Computed values

C11H15N5O3S (space group No. 4) by r2SCAN+rVV10 => hole effective mass along the b axis 6.6 mₑ, hole effective mass along the c axis 26 mₑ
Ba2Ni2ClF7 (space group No. 11) by r2SCAN+U shifted to the HSE06 gap => direct-transition absorption onset at α = 1 × 10⁴ cm⁻¹ 6.02 eV, theoretical E_onset − Eg 0.21 eV, direct-transition absorption onset at α = 10 × 10⁴ cm⁻¹ 6.28 eV, 589 nm absorption coefficient due to k-conserving transitions 0.00 per μm, ideal PCE at 0.5 μm absorber thickness (direct transitions only) 0.0 %
wurtzite-stannite Cu2CdSiSe4, gap: HSE06, wavelength: 589, thickness: 500 by r2SCAN with independent particles and HSE06's gap, where absorption reaches 1 per μm => photon energy at which the absorption coefficient reaches 1 μm⁻¹ 1.73 eV
Ca3Ir4Ge13 (space group No. 223) by r2SCAN meta-GGA => single-crystal elastic constant C11 207 GPa, single-crystal elastic constant C12 58.6 GPa, single-crystal elastic constant C44 54.1 GPa
AgAsSe2 (space group No. 156) by r2SCAN+rVV10 => As–Se nearest-neighbor distance 2.34 Å, Ag–Se nearest-neighbor distance 2.62 Å
Sr2MgAu (space group No. 38) by r2SCAN+SOC => E_f -0.43 eV atom⁻¹
AcCuSb2 (space group P4/nmm) by r2SCAN+rVV10 => 6d orbital population per Ac atom (occupied states) 2.3, 5f orbital population per Ac atom (occupied states) 0.5, occupied Ac 5f band centre relative to EF -3.19 eV, 3d orbital population per Cu atom (occupied states) 9.8, occupied Cu 3d band centre relative to EF -2.93 eV, 5s orbital population per Sb atom (occupied states) 1.5
SrLaZnGa (space group No. 216) by r2SCAN meta-GGA => La–Zn nearest-neighbor distance 3.31 Å, Sr–Ga nearest-neighbor distance 3.31 Å, Sr–Zn nearest-neighbor distance 3.31 Å
Rb2ZnSnCl6 (space group No. 1) by HSE06 hybrid DFT => theoretical smallest valence-to-conduction band separation at the same k-point 4.29 eV, theoretical band gap including spin-orbit coupling 4.09 eV, theoretical smallest direct gap including spin–orbit coupling (SOC) 4.25 eV
Pu3NH5 (space group No. 15) by r2SCAN meta-GGA => hole effective mass along the c axis 5.2 mₑ, hole effective mass along the b axis 16 mₑ
MgMn2SnO6 (space group No. 146) by r2SCAN+U => hole effective mass in the ab plane 1.4 mₑ, hole effective mass along the c axis 1.6 mₑ
NiO (space group Fm-3m), -0.8% biaxial strain in the (001) plane by DFT (PBEsol) (remark: not the ground state; doubtful) => minimum optical phonon frequency ω_min at the Γ point (imaginary modes negative) 313.5 1/cm